Simulation summary

PBEsol+D3(BJ) run on 2H-tin(IV) sulfide (P-3m1), sheet, 2-layer slab finished: valence band maximum below the vacuum level = 6.63 eV; vs measured: SnS2 (P-3m1): surface ionisation energy 6.44 eV (single crystal, 300 K, slight surface contamination, possible band bending, XPS)